Calculated properties

r2SCAN+DMFT at 600 K with no U on the anions predicts that barium ruthenium oxide (BaRu2O6) in P-31m (remark: as a metal, which may be false) has a ratio of DMFT to DFT optical spectral weight up to 0.5 eV of 99 %, a visible light transmittance of a 10 nm film (DMFT) of 79.7 % and a PM-phase bandgap Eg in the DMFT calculation of optical spectra of 0.0 eV.